Computed values

## Sc3NiRh2In3 (space group P-62m)
r²SCAN results
unscreened Drude plasma frequency ħω_p: 3.67 eV
unscreened plasma energy (minimum over polarisation directions): 3.23 eV
lowest bulk plasmon energy: 12.08 eV
solar absorptance of an opaque sample: 42 %
daylight transmittance of a 10 nm film: 24 %
spectral extent of optical hyperbolicity: 0.00 eV

## AgAuTe (space group C2/m)
r2SCAN+rVV10 results
unscreened Drude plasma frequency ħω_p: 2.07 eV
unscreened plasma energy (minimum over polarisation directions): 1.90 eV
lowest bulk plasmon energy: 11.32 eV
solar absorptance of an opaque sample: 62 %
daylight transmittance of a 10 nm film: 31 %
spectral extent of optical hyperbolicity: 0.00 eV

## Cu₉Mg₃Y₂ (space group #21)
r²SCAN results
unscreened Drude plasma frequency ħω_p: 4.65 eV
unscreened plasma energy (minimum over polarisation directions): 4.39 eV
lowest bulk plasmon energy: 12.53 eV
plasmonic quality factor −ε_1/ε_2 at 633 nm: 1.1
solar absorptance of an opaque sample: 30 %
daylight transmittance of a 10 nm film: 36 %

## Sn₁₅La₄Ca (space group #123)
r²SCAN results
unscreened Drude plasma frequency ħω_p: 6.17 eV
lowest bulk plasmon energy: 13.41 eV
plasmonic quality factor −ε_1/ε_2 at 633 nm: 0.88
solar absorptance of an opaque sample: 24 %
daylight transmittance of a 10 nm film: 20 %
spectral extent of optical hyperbolicity: 0.00 eV

## Ag₃Pd₄Sc (space group #139)
r²SCAN results
unscreened Drude plasma frequency ħω_p: 3.94 eV
unscreened plasma energy (minimum over polarisation directions): 3.83 eV
plasmonic quality factor −ε_1/ε_2 at 633 nm: 0.17
solar absorptance of an opaque sample: 39 %
daylight transmittance of a 10 nm film: 20 %
spectral extent of optical hyperbolicity: 0.00 eV

## AlZn₄Rh₅ (space group #123)
r²SCAN results
unscreened Drude plasma frequency ħω_p: 6.30 eV
unscreened plasma energy (minimum over polarisation directions): 5.44 eV
lowest bulk plasmon energy: 16.25 eV
plasmonic quality factor −ε_1/ε_2 at 633 nm: 0.05
solar absorptance of an opaque sample: 37 %
daylight transmittance of a 10 nm film: 31 %

## Ir₂Mg₅Sr (space group #71)
r²SCAN results
unscreened Drude plasma frequency ħω_p: 4.28 eV
unscreened plasma energy (minimum over polarisation directions): 3.98 eV
lowest bulk plasmon energy: 8.62 eV
plasmonic quality factor −ε_1/ε_2 at 633 nm: 0.40
solar absorptance of an opaque sample: 38 %
daylight transmittance of a 10 nm film: 31 %

## Sn₂BiTe₃ (space group #71)
r2SCAN+rVV10 results
unscreened Drude plasma frequency ħω_p: 5.16 eV
unscreened plasma energy (minimum over polarisation directions): 3.75 eV
lowest bulk plasmon energy: 14.89 eV
plasmonic quality factor −ε_1/ε_2 at 633 nm: 0.78
solar absorptance of an opaque sample: 27 %
daylight transmittance of a 10 nm film: 13 %

## CaPdAuGe2 (space group I-4m2)
r²SCAN results
unscreened Drude plasma frequency ħω_p: 5.55 eV
unscreened plasma energy (minimum over polarisation directions): 5.15 eV
lowest bulk plasmon energy: 13.89 eV
plasmonic quality factor −ε_1/ε_2 at 633 nm: 0.25
solar absorptance of an opaque sample: 41 %
daylight transmittance of a 10 nm film: 45 %

## NbNiAu (space group P-6m2)
r²SCAN results
unscreened Drude plasma frequency ħω_p: 5.81 eV
unscreened plasma energy (minimum over polarisation directions): 5.13 eV
lowest bulk plasmon energy: 13.04 eV
solar absorptance of an opaque sample: 38 %
daylight transmittance of a 10 nm film: 11 %
spectral extent of optical hyperbolicity: 0.00 eV

## Bi₄Sr₂Sb (space group #69)
r2SCAN+rVV10 results
unscreened Drude plasma frequency ħω_p: 5.88 eV
unscreened plasma energy (minimum over polarisation directions): 4.86 eV
lowest bulk plasmon energy: 12.08 eV
plasmonic quality factor −ε_1/ε_2 at 633 nm: 2.1
solar absorptance of an opaque sample: 22 %
daylight transmittance of a 10 nm film: 43 %

## AlMgCa₂ (space group #123)
r²SCAN results
unscreened Drude plasma frequency ħω_p: 4.74 eV
unscreened plasma energy (minimum over polarisation directions): 4.54 eV
lowest bulk plasmon energy: 10.89 eV
plasmonic quality factor −ε_1/ε_2 at 633 nm: 0.60
solar absorptance of an opaque sample: 33 %
daylight transmittance of a 10 nm film: 36 %

## BiLaSb₂ (space group #123)
r2SCAN+rVV10 results
unscreened Drude plasma frequency ħω_p: 6.91 eV
lowest bulk plasmon energy: 14.27 eV
plasmonic quality factor −ε_1/ε_2 at 633 nm: 0.45
solar absorptance of an opaque sample: 29 %
daylight transmittance of a 10 nm film: 19 %
spectral extent of optical hyperbolicity: 0.00 eV

## BaSrPd10 (space group Pmmm)
r²SCAN results
unscreened Drude plasma frequency ħω_p: 4.21 eV
unscreened plasma energy (minimum over polarisation directions): 3.75 eV
lowest bulk plasmon energy: 7.40 eV
plasmonic quality factor −ε_1/ε_2 at 633 nm: 0.47
solar absorptance of an opaque sample: 38 %
daylight transmittance of a 10 nm film: 28 %

## Zn₈Rh₄La (space group #139)
r²SCAN results
unscreened Drude plasma frequency ħω_p: 4.42 eV
unscreened plasma energy (minimum over polarisation directions): 2.96 eV
lowest bulk plasmon energy: 13.22 eV
plasmonic quality factor −ε_1/ε_2 at 633 nm: 0.28
solar absorptance of an opaque sample: 37 %
daylight transmittance of a 10 nm film: 31 %

## Ir₂Nb₃Ti₃ (space group #155)
r²SCAN results
unscreened Drude plasma frequency ħω_p: 3.54 eV
unscreened plasma energy (minimum over polarisation directions): 3.46 eV
lowest bulk plasmon energy: 13.51 eV
plasmonic quality factor −ε_1/ε_2 at 633 nm: 0.17
solar absorptance of an opaque sample: 35 %
daylight transmittance of a 10 nm film: 13 %